According to DFT (r2SCAN), Ni14ZnSn (space group P4/mmm) has a total m_s (with SOC) of 8.04 μB per formula unit.
At the DFT (r2SCAN) level, tetragonal AlRa3O5 (space group I4/mcm) shows a total m_s (with SOC) of 0.97 μB per formula unit.
At the DFT (r2SCAN) level, trigonal HfAl2Sr3O9 (space group P-3m1) shows a total m_s (with SOC) of 2.00 μB per formula unit.
According to DFT (r2SCAN), tetragonal Sn2ZnLa5 (space group I4/mcm) has a total m_s (with SOC) of 1.04 μB per formula unit.
According to DFT (r2SCAN), orthorhombic FrO8 (space group Immm) has a total m_s (with SOC) of 1.00 μB per formula unit.
At the DFT (r2SCAN) level, K4Pa3SnO12 (space group Im-3m) shows a total m_s (with SOC) of 0.00 μB per formula unit.
According to r2SCAN+rVV10, rhombohedral La7TlCl12 (space group R-3) has a total m_s (with SOC) of 2.00 μB per formula unit.
At the DFT (r2SCAN) level, monoclinic Zn2IrSr6 (space group P2_1/c) shows a total m_s (with SOC) of 0.15 μB per formula unit.
At the DFT (r2SCAN) level, hexagonal HfNi2Si (space group P6_3/mmc) shows a total m_s (with SOC) of 0.13 μB per formula unit.
At the r2SCAN+rVV10 level, triclinic Re2O4Cl5 (space group P1) shows a total m_s (with SOC) of 0.98 μB per formula unit.
At the DFT (r2SCAN) level, orthorhombic Sn2Pd2La3 (space group Pbcm) shows a total m_s (with SOC) of 0.82 μB per formula unit.
At the r2SCAN+U level, MgMn2SnO6 (space group R3) shows a total m_s (with SOC) of 8.00 μB per formula unit.
At the r2SCAN+U level, LiU2O6 (space group Pnn2) shows a total m_s (with SOC) of 0.93 μB per formula unit.
At the DFT (r2SCAN) level, Ba3Ta2N5F2 (space group I4/mmm) shows a total m_s (with SOC) of 0.67 μB per formula unit.
At the r2SCAN+rVV10 level, orthorhombic Bi2Al2Y5 (space group Cmce) shows a total m_s (with SOC) of 0.88 μB per formula unit.
According to DFT (r2SCAN), tetragonal BiCo13La6 (space group I4/mcm) has a total m_s (with SOC) of 20.27 μB per formula unit.